Computed values

Within r²SCAN, Sc₂MnPtC [P4/mmm] is found to have a maximum spin moment within an atomic sphere of 2.86 μ_B.